ZnSr2P2 (space group No. 72), point defect Zn_P by DD-RSH-CAM (remark: further charges may be stable) => transition level above valence band (0/-1) 1.41 eV, transition level below conduction band (0/-1) 0.21 eV
HfNF (space group No. 59) by r2SCAN+rVV10 => field gradient Vzz (Hf) 27.1 ×10²¹ V/m², field gradient's asymmetry (Hf) 0.44, quadrupole coupling size (Hf) 2208 MHz, highest NQR line (Hf) 463 MHz, field gradient Vzz (N) 0.53 ×10²¹ V/m², field gradient's asymmetry (N) 0.66
SnMgO2 (space group No. 74) by HSE06+D3 => density 4.428 g/cm³, mean distance to the nearest neighbour 2.037 Å, lattice constant a 5.464 Å, lattice constant b 5.521 Å, lattice constant c 8.704 Å, mean distance from the Mg site to its 4 nearest neighbours 1.985 Å
Pt2AgGe4 (space group C2/m) by r2SCAN meta-GGA => states at the Fermi level per eV per atom of its element (Pt 5d) 0.19, states at the Fermi level per eV per atom of its element (Ag 4d) 0.098, states at the Fermi level per eV per atom of its element (Ge 4s) 0.073, states at the Fermi level per eV per atom of its element (Ge 4p) 0.34
rhombohedral Bi (01-12) on a cubic RbI (100) substrate by r2SCAN+rVV10 (remark: this method failed a lab check: work of separation) => work of separation 0.248 J/m²
1L-WS2/1L-PdSe2 by r2SCAN+rVV10 with HSE06 band edges (remark: this method failed a lab check: barrier for holes) => hole barrier from the lower sheet into the upper -0.151 eV
Fe19Si12O48 (space group No. 2) by r2SCAN+U => other spins edge below the valence band top 0.26 eV, other spins edge above the conduction band bottom 0.01 eV
Al8Fe4Eu (space group No. 139) by r2SCAN meta-GGA => permittivity at 633 nm (ε1) 0.71, permittivity at 633 nm (ε2) 16
GaKO2 (space group No. 194) by DFT-LDA => shear modulus (Hill average) 68.45 GPa, Young's modulus (Hill average) 175.3 GPa, elastic constant C11 240.4 GPa, elastic constant C12 107.5 GPa, elastic constant C13 60.88 GPa
InRu5Ti4 (space group No. 123) by r2SCAN meta-GGA => energy of formation -0.71 eV per atom
Sr2Pt6Ge3 (space group P-62m) by r2SCAN meta-GGA => resistivity times mean free path along worst axis 25.9 ×10⁻¹⁶ Ω m²
PtMg2 (space group Fm-3m) by r2SCAN meta-GGA => lattice constant a 6.225 Å, density 6.709 g/cm³, mean distance to the nearest neighbour 2.696 Å, mean distance from Mg to its 4 nearest neighbours 2.696 Å
Ag6Mo10O33 (space group P-1), Sr on Ag's site, site 2i at 0.16 0.48 0.21, in equilibrium with the phases into which the crystal would decompose by r2SCAN with HSE06 band edges (remark: further charges may be stable) => formation energy with Fermi level at valence band top (charge +1) -1.50 eV, formation energy with Fermi level at valence band top (charge 0) 0.92 eV
Sn3In2S7 (space group No. 11) by r2SCAN meta-GGA => gap slope with pressure -17.1 meV/GPa, computed gap slope with log volume 0.63 eV, computed least direct gap slope with log volume 0.20 eV, hydrostatic bulk modulus 37.0 GPa
tetragonal NbP (001) on a tetragonal Pt2Si (101) substrate by r2SCAN+rVV10 => shortest distance across 2.71 Å
Fm-3m KBr(110) on I-42d ZnSnSb2(110), fit 2 by r2SCAN+rVV10 with HSE06 band edges => valence offset (film less substrate) -3.30 eV, conduction offset (film less substrate) 1.86 eV